When Sc incorporated on the W sublattice in a sheet of Mo2S6W (1 out of 4) is calculated with r2SCAN, the work function Φ is 6.02 eV.